Computed values

SrPtO3 (Imma, orthorhombic); r2SCAN; wavenumber of the lowest-lying optical phonon at the Brillouin zone centre (negative if imaginary): 87.47 1/cm
Bi2SnF8 (C2/m, monoclinic); r2SCAN; E_hull: 74 meV atom⁻¹; cohesive energy E_c: 3.83 eV/atom; crystal density: 7.21 g/cm^3; formation energy with SOC: -2.366 eV/atom
Ba3VO6 (Cmc21, orthorhombic); r2SCAN; average electron effective mass: 0.98 m_0
MnTiF6 (manganese fluorotitanate) (R-3, rhombohedral); r²SCAN+U; computed direct band gap: 2.78 eV
Ni3Cu (C2/m, monoclinic); r2SCAN; EFG V_zz (Cu): -0.58 ×10²¹ V/m²; EFG asymmetry parameter η at the Cu site: 0.69; Cu NQCC (absolute value): 3.09 MHz; highest-frequency Cu NQR line: 1.66 MHz
monoclinic chromic chloride, T = 600 K; r²SCAN+U+rVV10; phononic part of the thermal conductivity: 3.8 W/(m·K); isotopically pure κ_ph: 3.8 W/(m·K); κ_lat (grain size 100 nm): 3.0 W/(m·K); lattice thermal diffusivity: 2.1 mm²/s; volumetric heat capacity at constant volume: 1.81 MJ/(m³ K); C_v-weighted anharmonic phonon linewidth as % of frequency: 2.0
β-trimagnesium diarsenide; HSE06; computed energy gap: 1.5 eV [experiment: Mg3As2 (cubic, Ia-3): band gap 2.6 eV]
Sr5Al4 (C2/m, monoclinic); r2SCAN; intensity reflection coefficient at 450 nm: 43 %; intensity reflection coefficient at 550 nm: 51 %; intensity reflection coefficient at 633 nm: 55 %; intensity reflection coefficient at 650 nm: 55 %
Fm-3m CaF2(111) on R3m InSe(0001); r²SCAN+rVV10; work of separation W_sep: 0.33 J m-2; shortest interatomic distance across the interface: 3.26 Å; interfacial dipole energy: 0.12 eV
Pd4Au4Bi (I4/mmm, tetragonal); r2SCAN; G-modulus: 27.9 GPa; modulus of elasticity in tension: 78.8 GPa; Poisson's ratio ν: 0.41; crystal density: 15.3 g/cm^3; bulk modulus −V(∂P/∂V): 149 GPa; universal anisotropy index A^U: 1.1
BaGaTeO6 (P-31c, trigonal); r2SCAN; 1D u_rms(Ba) at 0 K: 0.040 Å; 1D u_rms(Ga) at 0 K: 0.041 Å; 1D u_rms(Te) at 0 K: 0.034 Å; 1D u_rms(O) at 0 K: 0.061 Å
TlCeP2Se6 (P21/c, monoclinic); HSE06; computed energy gap: 2.5 eV
BiPdSbO6 (P312), electrons; HSE06 + spin-orbit coupling; S at carrier concentration 1e+18 cm⁻³ and T = 600 K: -492 uV/K; S at carrier concentration 1e+19 cm⁻³ and T = 600 K: -296 uV/K; S at carrier concentration 1e+20 cm⁻³ and T = 600 K: -126 uV/K; S at carrier concentration 1e+21 cm⁻³ and T = 600 K: -62 uV/K
BaCuTeF (P4/nmm, tetragonal), point defect Va(F)[0], under fluorine-rich conditions; r2SCAN; unrelaxed defect formation energy: 6.53 eV; net moment change: 1 μ_B
monoclinic Ba2BiTaO6, point defect Bi(Ba), in the growth limit that most favours this defect; r²SCAN with HSE06 band edges (remark: further charges may be stable; The perfect crystal gains by a distortion that a defect or a carrier set off in another calculation, so it is probably unstable at 0 K, and these numbers are for the undistorted form); formation energy with the Fermi level at midgap: 1.48 eV
CuAlSe2(101) (I-42d) grown on Er2O2Se(0001) (P-3m1); r²SCAN+rVV10; work of separation W_sep: 0.68 J m-2; shortest interatomic distance across the interface: 1.75 Å; interfacial dipole energy: 1.27 eV